Computed values

[WC] Mg₂CrB₆ in P6/mmm, hexagonal (remark: other calculations of this phase find no net moment): magnetic moment = 1.39 μB/formula unit
[PBEsol] Fe₂PdPt₅ in I4/mmm, tetragonal (remark: not the ground state): magnetic moment = 8.52 μB/formula unit